Within r2SCAN, Ni₂CoCr [No. 119] is found to have an interband ε2 (0.5 eV) of 62, an interband ε2 (0.75 eV) of 60, an interband ε2 (1 eV) of 51, an interband ε2 (1.25 eV) of 44, an interband ε2 (1.5 eV) of 39 and an interband ε2 (2 eV) of 33.